cubic bismuth monotelluride (Fm-3m); DFT-PBEsol; electronic DOS in a window of about ±0.2 eV centered on the Fermi energy: 0.766 states/eV per atom; Fermi-surface average of v_F: 12.16 10⁵ m/s; elastic modulus C11: 120.9 GPa; elastic modulus C12: 21.73 GPa; elastic modulus C44: -1.10 GPa
monoclinic LiLaO2 (P2_1/c), conduction electrons; r2SCAN+SOC; S at carrier concentration 1e+18 cm⁻³ and T = 300 K: -616 uV/K; S at carrier concentration 1e+19 cm⁻³ and T = 300 K: -418 uV/K; S at carrier concentration 1e+20 cm⁻³ and T = 300 K: -230 uV/K; S at carrier concentration 1e+21 cm⁻³ and T = 300 K: -91 uV/K